crystal, symmetry, case, functional, remark, result
KLiTe, P63/mmc, -, DFT-LDA, -, lowest zone-center optical phonon frequency (negative if imaginary) 57.89 cm⁻¹; ⟨ε_∞⟩ 4.626; long-wavelength refractive index n_∞ averaged over polarisation directions 2.151; birefringence (n_e − n_o) 0.008
cobaltous oxide, "P4₂/mmc, #131", -, GGA-PBEsol, -, lowest zone-center optical phonon frequency (negative if imaginary) 199.9 cm⁻¹
CuGeTi₂, "P4/mmm, #123", +1% biaxial (001) strain at constant perpendicular cell length, r²SCAN, "doubtful: differences from other cells or methods may come from unequal k-meshes, smearings or other settings", lowest zone-center optical phonon frequency (negative if imaginary) 110.6 cm⁻¹
BiCa₂LiO, "P4/mmm, #123", -, MACE-MPA-0 (machine-learned potential), -, lowest zone-center optical phonon frequency (negative if imaginary) 97.24 cm⁻¹
Rb₂ScSe₄Y, "P2/m, #10", +2.4% [001] uniaxial strain, GGA-PBEsol, -, lowest zone-center optical phonon frequency (negative if imaginary) 59.20 cm⁻¹; ⟨ε_∞⟩ 6.140; long-wavelength refractive index n_∞ averaged over polarisation directions 2.478
Hg₂MgTe₄Zn, "P3m1, #156", -, PET-OMat-S+D3(BJ) (machine-learned potential), -, lowest zone-center optical phonon frequency (negative if imaginary) 15.69 cm⁻¹
HfIr2In, Fm-3m, -, GGA-PBEsol, -, lowest zone-center optical phonon frequency (negative if imaginary) 101.1 cm⁻¹
GaRh₇, "Fm-3m, #225", +1.6% [001] uniaxial strain, PET-MAD-S 1.6 (machine-learned potential), -, lowest zone-center optical phonon frequency (negative if imaginary) 82.47 cm⁻¹
SrCa2SnO, P4/mmm, -, HSE, -, lowest zone-center optical phonon frequency (negative if imaginary) 92.34 cm⁻¹
Cd₆S₃Se₂Te, "P-4m2, #115", -, r²SCAN, -, lowest zone-center optical phonon frequency (negative if imaginary) 27.99 cm⁻¹; Tr(κ_L)/3 at 300 K 5.084 W/(m K); basal-plane (⊥ c) lattice thermal conductivity at T = 300 K 5.640 W/(m K); lattice thermal conductivity parallel to c (300 K) 3.972 W/(m K); Tr(κ_L)/3 at 300 K with zero isotopic mass variance 5.183 W/(m K)
GaIn₃P₂Sb₂, "Cm, #8", -, r²SCAN, -, lowest zone-center optical phonon frequency (negative if imaginary) 36.49 cm⁻¹
Al₄CdP₄Te, "R3m, #160", -, GGA-PBEsol, -, lowest zone-center optical phonon frequency (negative if imaginary) 27.89 cm⁻¹
CrNb₆, "C2/m, #12", -, r²SCAN, -, lowest zone-center optical phonon frequency (negative if imaginary) 92.16 cm⁻¹
Cu4P, I4/m, -, HSE12, -, lowest zone-center optical phonon frequency (negative if imaginary) -98.87 cm⁻¹
BaN₄Pb₂SrZn₂, "Amm2, #38", -, PET-MAD-S 1.6 (machine-learned potential), -, lowest zone-center optical phonon frequency (negative if imaginary) -197.4 cm⁻¹
As₂In₅NP₂, "R3m, #160", P = 4 GPa, r²SCAN, -, lowest zone-center optical phonon frequency (negative if imaginary) 29.39 cm⁻¹